Simulation summary

Crystal, Space group, Theory, Remark, Formation energy [eV/atom]
T-YNbO₄, -, LAK, doubtful: it includes the strain energy of another functional's geometry, -3.46
Na2GaPuBr6, R3, r²SCAN+U, -, -1.61